DFT results

| Compound | Symmetry | Functional | Result |
|---|---|---|---|
| VMoH3 | P4/nmm | DFT-r2SCAN | unit-cell volume 77.20 Å³; number of atoms in the cell 10 |
| LiCuInS3 | Imm2 | revPBE+D3(BJ) | unit-cell volume (12 atoms) 214.9 Å³ |